Computed values

## InGa2Al2N5 [Imm2]
PET-MAD-S 1.6 (machine-learned potential) results
Hill shear modulus: 102.3 GPa
E_VRH: 258.9 GPa
Poisson's ratio from the Hill-averaged bulk and shear moduli: 0.266
empirically predicted hardness H_V: 15.44 GPa
polycrystalline longitudinal sound velocity: 7.740 km/s
v_t (polycrystal): 4.373 km/s

## Lu2Cu2O5 [Pna2_1, orthorhombic]
DFT (r2SCAN) results
computed E_g (nonpolar reference): 0.39 eV